First-principles data

Calculations on InB3N4 (P-43m) (at p = 12 GPa) with GGA-PBEsol yield a lowest optical phonon at the zone centre (negative if imaginary) of 275.2 cm⁻¹, a mean lattice thermal conductivity at 300 K of 27.95 W/(m K) and a mean lattice thermal conductivity at 300 K with a single isotope of each element of 28.40 W/(m K).